First-principles data

InAu2Ca3 (space group P4/mmm) by DFT (r2SCAN) -> stiffness coefficient c11 74.6 GPa, stiffness coefficient c12 34.0 GPa, stiffness coefficient c13 37.1 GPa, stiffness coefficient c33 71.4 GPa, stiffness coefficient c44 32.0 GPa, stiffness coefficient c66 28.9 GPa
CuAg2PS4 (space group I-4) by DFT (r2SCAN) -> stiffness coefficient c16 -1.4 GPa
ZnIr2RhMg2Y3 (space group Amm2) by DFT (r2SCAN) -> stiffness coefficient c11 138 GPa, stiffness coefficient c12 86.2 GPa, stiffness coefficient c13 90.1 GPa, stiffness coefficient c22 149 GPa, stiffness coefficient c23 66.8 GPa, stiffness coefficient c33 141 GPa
FeMgP2O7 (space group P-1) by r2SCAN+U -> stiffness coefficient c24 -25.4 GPa, stiffness coefficient c25 6.7 GPa, stiffness coefficient c26 -3.5 GPa, stiffness coefficient c34 -37.0 GPa, stiffness coefficient c35 15.1 GPa, stiffness coefficient c36 -12.2 GPa
Cu4Ba3As4 (space group C2/m) by DFT (r2SCAN) -> stiffness coefficient c44 34.6 GPa, stiffness coefficient c55 28.3 GPa, stiffness coefficient c66 43.5 GPa, stiffness coefficient c15 -9.8 GPa, stiffness coefficient c25 -3.0 GPa, stiffness coefficient c35 -11.8 GPa
Na5YMo4O16 (space group I41/a) by DFT (r2SCAN) -> stiffness coefficient c11 93.6 GPa, stiffness coefficient c12 34.6 GPa, stiffness coefficient c13 40.6 GPa, stiffness coefficient c33 85.1 GPa, stiffness coefficient c44 24.3 GPa, stiffness coefficient c66 22.1 GPa
C26H26Cu2N8O8 (space group P-1) by r2SCAN+rVV10 -> stiffness coefficient c24 -6.3 GPa, stiffness coefficient c25 1.5 GPa, stiffness coefficient c26 -13.8 GPa, stiffness coefficient c34 -12.1 GPa, stiffness coefficient c35 1.4 GPa, stiffness coefficient c36 0.3 GPa
double perovskite WMnBa2O6 (space group Fm-3m) by r2SCAN+U -> stiffness coefficient c11 208 GPa, stiffness coefficient c12 98.4 GPa, stiffness coefficient c44 79.1 GPa
Pd7La (space group Fm-3m) by DFT (r2SCAN) -> stiffness coefficient c11 170 GPa, stiffness coefficient c12 133 GPa, stiffness coefficient c44 63.8 GPa
Au5Ba6 (space group Immm) by DFT (r2SCAN) -> stiffness coefficient c11 47.7 GPa, stiffness coefficient c12 18.6 GPa, stiffness coefficient c13 25.6 GPa, stiffness coefficient c22 53.6 GPa, stiffness coefficient c23 18.8 GPa, stiffness coefficient c33 47.5 GPa
Ba3Ca2Mg3 (space group Immm) by DFT (r2SCAN) -> stiffness coefficient c11 22.2 GPa, stiffness coefficient c12 11.6 GPa, stiffness coefficient c13 12.4 GPa, stiffness coefficient c22 36.7 GPa, stiffness coefficient c23 2.2 GPa, stiffness coefficient c33 31.0 GPa
SrCaCu (space group Cmcm) by DFT (r2SCAN) -> stiffness coefficient c11 40.4 GPa, stiffness coefficient c12 15.5 GPa, stiffness coefficient c13 14.4 GPa, stiffness coefficient c22 26.4 GPa, stiffness coefficient c23 16.4 GPa, stiffness coefficient c33 43.8 GPa